Calculated properties

SrTeF6 (C2/m) by r2SCAN meta-GGA => volume of the conventional unit cell 361.1 Å³, number of atoms in the cell 16, volume per atom 22.57 Å³
hexagonal Al2Zr (P6/mmm, hexagonal) by GGA-PBE => volume of the unit cell 54.42 Å³, number of atoms in the cell 3
rhombohedral GaBP2 (R3m, rhombohedral) by rev-vdW-DF2 => volume of the unit cell (hexagonal axes, Z = 3) 192.7 Å³, volume per atom 16.06 Å³
orthorhombic Co5Sc6 (Immm, orthorhombic) by r2SCAN meta-GGA => volume of the conventional unit cell 365.6 Å³, number of atoms in the cell 22, volume per atom 16.62 Å³
trigonal Zn2BeCaS4 (P3m1, trigonal) by r2SCAN+D3(BJ) => volume of the unit cell 162.3 Å³, number of formula units Z 1, volume per atom 20.29 Å³
Zr2HF (P-4m2) by GGA-PBE => cell volume (Z = 1) 58.49 Å³
CaFeO4 (I41/a) by HSE06 hybrid DFT => unit-cell volume (Z = 4) 297.7 Å³, volume per atom 12.40 Å³
CsAlTe2 (C2/c) by GGA-PBEsol => volume of the unit cell (16 atoms) 630.0 Å³, volume per atom 39.37 Å³